Simulation summary

Task: estimate the r²SCAN result for Ca4GaSnN2 (Amm2).
Answer: elastic shear modulus 37.2 GPa, elastic modulus 90.7 GPa, Poisson ratio (ν) 0.22, mass density 3.74 g/cm³, K 52.8 GPa and universal elastic anisotropy index 0.31

Q: What does r²SCAN+rVV10 give for CsZnPuCl<sub>6</sub> (P312)?
A: The energy above the convex hull is 86 meV per atom, the cohesive energy is 3.63 eV atom⁻¹, the mass density is 3.61 g/cm³ and the formation energy per atom including spin-orbit coupling is -2.058 eV atom⁻¹.

Task: estimate the r²SCAN+rVV10 result for Li<sub>2</sub>AgSb (110) covered by Cu (111) (remark: this method failed a lab check: work of separation).
Answer: separation work 1.79 J/m^2

Q: What does r²SCAN give for HfTa5C6 (C2/m)?
A: The width of the hyperbolic frequency range is 0.00 eV and the mean ε2 over 800–2500 nm (interband only, no Drude term) is 16.

Task: estimate the r²SCAN result for BaCa2Mg2 (P4/mbm).
Answer: average Bader charge of Ba 0.85 e, average Bader charge of Ca 1.10 e and average Bader charge of Mg -1.53 e

Task: estimate the r²SCAN result for BaTa<sub>2</sub>Zn<sub>6</sub> (P-6m2) (spin-unpolarized).
Answer: volume 20.0 Å³/atom

Q: What does HSE06 give for Hf<sub>2</sub>Pd<sub>2</sub>InBi (I-42d)?
A: The theoretical minimum direct band gap is 0.46 eV, the theoretical E<sub>g</sub> (with SOC) is 0.45 eV and the theoretical E<sub>g</sub>^dir (with SOC) is 0.45 eV.

Q: What does r²SCAN+U give for NiTi<sub>2</sub>O<sub>5</sub> (C2/c)?
A: The per-axis rms displacement of Ni atoms from equilibrium at 298 K is 0.066 Å, the per-axis rms displacement of Ti atoms from equilibrium at 298 K is 0.065 Å and the per-axis rms displacement of O atoms from equilibrium at 298 K is 0.073 Å.

Task: estimate the r²SCAN result for ZrNiAl<sub>2</sub> (Pnma).
Answer: plasma frequency ω<sub>p</sub> 2.49 eV, rms Fermi velocity ⟨v_F²⟩^(1/2) 3.61 ×10⁵ m/s, interconnect figure of merit ρλ 30.8 ×10⁻¹⁶ Ω m², ω<sub>p</sub>,min 2.07 eV, ω<sub>p</sub>,max 2.81 eV and ρλ product along the best axis 25.0 ×10⁻¹⁶ Ω m²

Task: estimate the r²SCAN result for tetragonal magnesium fluoride.
Answer: energy above the convex hull 0.0 meV per atom, cohesive energy 4.99 eV atom⁻¹ and mass density 3.18 g/cm³
Measurements on it find a cohesive energy of 4.91 eV per atom (heats of formation) and a density of 3.18 g/cm³ (Irtran-1).

Task: estimate the r²SCAN result for Ru<sub>2</sub>PdAl<sub>3</sub> (P4/mmm).
Answer: plasma frequency ω<sub>p</sub> 5.41 eV, rms Fermi velocity ⟨v_F²⟩^(1/2) 6.57 ×10⁵ m/s, interconnect figure of merit ρλ 12.2 ×10⁻¹⁶ Ω m², ω<sub>p</sub>,min 3.94 eV, ω<sub>p</sub>,max 6.02 eV and ρλ product along the best axis 9.58 ×10⁻¹⁶ Ω m²

Q: What does r²SCAN with HSE06 band edges give for F on O's site in LaSiBO5 (P31) (site 3a at 0.55 0.4 0.67) (remark: further charges may be stable)?
A: The zero-phonon line for hole capture in charge state -1 is 4.52 eV, the reorganisation energy λ for hole capture by a centre of charge -1 is 1.77 eV, the average vibrational quantum for hole capture by a center of charge -1 is 62 meV, the lower limit on the Huang–Rhys factor for hole capture by a center of charge -1 is 28.4, the classical barrier ΔE<sub>b</sub> for non-radiative hole capture in the -1 charge state is 1.07 eV and the luminescence band maximum for radiative capture of a hole by the defect with charge -1 is 2.75 eV.